Calculated properties

Crystal & Symmetry & Functional & Lattice specific heat C$_{v}$ at 298 K (harmonic phonons, ML potential) [J/(mol K)] \\
\hline
trigonal InMo$_{3}$N$_{5}$ & P3m1, no. 156 & PET-MAD, harmonic, at constant volume, on a structure that the potential relaxed and DFT didn't & 159.3 \\